Simulation summary

Within r2SCAN, Tb3CuSiS7 (P63) (remark: signs depend on the cell's orientation) is found to have a d14 of -1.9 pC/N, a d15 of -6.9 pC/N, a d31 of -9.9 pC/N and a d33 of 24.3 pC/N.

Cr3W(PO4)6 (P1, triclinic) was studied in r2SCAN+U and HSE06 (remark: signs depend on the cell's orientation), where its d31 equals -3.5 pC/N, its d32 equals 0.4 pC/N, its d33 equals 2.1 pC/N, its d34 equals 3.2 pC/N, its d35 equals 4.1 pC/N and its d36 equals -0.2 pC/N.

Within r2SCAN, Ag2In2SiS6 (Cc, monoclinic) (remark: signs depend on the cell's orientation) is found to have a d11 of 2.8 pC/N, a d12 of -1.3 pC/N, a d13 of -2.5 pC/N, a d15 of 0.5 pC/N, a d24 of 5.9 pC/N and a d26 of -5.8 pC/N.

AsS2 (P21) was studied in r2SCAN+rVV10 and r2SCAN (remark: signs depend on the cell's orientation), where its d14 equals 0.8 pC/N, its d16 equals -0.1 pC/N, its d21 equals 1.6 pC/N, its d22 equals -2.2 pC/N, its d23 equals -1.1 pC/N and its d25 equals 0.4 pC/N.

Cu2InAlSeS3 (P1) was studied in r2SCAN (remark: signs depend on the cell's orientation), where its d11 equals 0.0 pC/N, its d12 equals 0.3 pC/N, its d13 equals -0.5 pC/N, its d14 equals 4.1 pC/N, its d15 equals -0.4 pC/N and its d16 equals -1.0 pC/N.

Within r2SCAN+rVV10 and r2SCAN, ZnGaAlTeSe3 (P1) (remark: signs depend on the cell's orientation) is found to have a d21 of -0.1 pC/N, a d22 of -0.4 pC/N, a d23 of 0.5 pC/N, a d24 of 0.1 pC/N, a d25 of 2.0 pC/N and a d26 of -0.4 pC/N.

Within r2SCAN, SrHfGe2O7 (C2, monoclinic) (remark: signs depend on the cell's orientation) is found to have a d34 of -11.3 pC/N and a d36 of 3.2 pC/N.

Within r2SCAN+rVV10 and r2SCAN, CdMoTeO6 (P-42_1m, tetragonal) (remark: signs depend on the cell's orientation) is found to have a d14 of -37.1 pC/N and a d36 of -5.9 pC/N.

Ca2YSbO6 (R3) was studied in r2SCAN (remark: signs depend on the cell's orientation), where its d11 equals -0.1 pC/N, its d14 equals 0.4 pC/N, its d15 equals 4.7 pC/N, its d22 equals 0.0 pC/N, its d31 equals -3.5 pC/N and its d33 equals 12.7 pC/N.